Simulation summary

* MoAlN2 (space group P-3m1, no. 164): r2SCAN unit-cell volume (Z = 1) 36.75 Å³
* Mg2BaP2 (space group I4/mmm, no. 139): LDA cell volume V (Z = 2) 226.8 Å³
* ZnCdSe2 (space group P3m1, no. 156): PBEsol unit cell volume 100.8 Å³, number of atoms in the cell 4, volume per atom 25.20 Å³
* tellurium pentoxide (space group P2_1, no. 4): HSE06+D3 unit cell volume (Z = 2) 190.3 Å³, volume per atom 13.59 Å³
* NiLu2O5 (space group P2_1/c, no. 14): r2SCAN+U unit cell volume 344.6 Å³, number of atoms in the cell 32
* SnCoMg2 (space group P6_3/mmc, no. 194): r2SCAN+rVV10 volume of the conventional unit cell 143.3 Å³, number of formula units Z 2, volume per atom 17.91 Å³
* Cu5Se3 (space group Pmmn): HSE06+D3 unit-cell volume (Z = 2) 261.3 Å³
* Cr2AlLa2N5 (space group P-1, no. 2): r2SCAN cell volume 532.0 Å³, number of atoms in the cell 40
* Co2GeSi (space group P21): PET-OMat-S (machine-learned potential) unit cell volume 93.36 Å³, number of atoms in the cell 8
* Pt3W (space group C2/m, no. 12): r2SCAN unit cell volume (Z = 12) 729.6 Å³, volume per atom 15.20 Å³
* SnSr3Ba3GeO2 (space group R-3m, no. 166): OFR2 volume of the unit cell (hexagonal axes) 849.0 Å³, number of atoms in the cell 30
* CuAu7 (space group Fmmm, no. 69): PET-OMAD-S (machine-learned potential) unit-cell volume 522.7 Å³, number of atoms in the cell 32, volume per atom 16.33 Å³
* Mg6LuNaS8 (space group R-3m, no. 166): HSE06 cell volume (hexagonal axes) 1085 Å³, number of atoms in the cell 48
* V2In4O7 (space group P-3m1, no. 164): PET-MAD-S 1.6 (machine-learned potential) volume of the unit cell (13 atoms) 229.1 Å³
* PuICl (space group C2/m, no. 12): r2SCAN+rVV10 volume of the conventional unit cell 392.8 Å³, number of formula units Z 4
* TaHfN (space group P3m1, no. 156): TM unit cell volume (3 atoms) 42.50 Å³, volume per atom 14.17 Å³
* Al3PtIr2 (space group Cmmm, no. 65): PBEsol volume of the unit cell (Z = 2) 164.5 Å³
* AlGa4BAs4Sb2 (space group Cm, no. 8): PBEsol unit cell volume 545.8 Å³, number of formula units Z 2, volume per atom 22.74 Å³
* magnesium telluride (space group P4/nmm, no. 129): r2SCAN+D3(BJ) cell volume V 124.5 Å³, number of atoms in the cell 4
* delafossite CuYO2 (space group R-3m, no. 166): r2SCAN cell volume (hexagonal axes, 12 atoms) 183.8 Å³, volume per atom 15.32 Å³
* Tc2MoZn2N6 (space group Cm, no. 8): r2SCAN conventional cell volume 239.1 Å³, number of atoms in the cell 22
* Mo2Al2BiSmO12 (space group P2_1, no. 4): r2SCAN volume of the unit cell (36 atoms) 411.1 Å³
* RbLiCu2(SO4)2(OH)·H2O (space group Cm): r2SCAN unit cell volume 448.4 Å³, number of formula units Z 2
* BaPbTi2O6 (space group Amm2): PBEsol unit cell volume 251.8 Å³, number of atoms in the cell 20, volume per atom 12.59 Å³
* BaB2O2F4 (space group P21/c): r2SCAN unit cell volume (Z = 2) 259.6 Å³, volume per atom 14.42 Å³
* Al4P3N (space group P-43m): r2SCAN cell volume V (Z = 1) 139.4 Å³
* cesium sulphate (space group Pnma, no. 62): PET-OMATPES (a learned potential that was trained on r2SCAN), at its own relaxed structure and not DFT's unit cell volume 566.4 Å³, number of atoms in the cell 28, volume per atom 20.23 Å³
* IrPbRbH6 (space group F-43m, no. 216): PBEsol unit cell volume 473.4 Å³, number of atoms in the cell 36, volume per atom 13.15 Å³
* Au (space group Fm-3m): PBE cell volume V 71.71 Å³, number of atoms in the cell 4
* CoCuYP2 (space group I-4m2, no. 119): PET-OMat-S (machine-learned potential) unit cell volume (Z = 2) 143.7 Å³
* Co3Fe (space group R-3m, no. 166): SevenNet-0 (machine-learned potential) unit cell volume (hexagonal axes) 119.9 Å³, number of formula units Z 3, volume per atom 9.990 Å³
* Ni3Pt2 (space group P21/m): r2SCAN volume of the conventional unit cell 128.7 Å³, number of formula units Z 2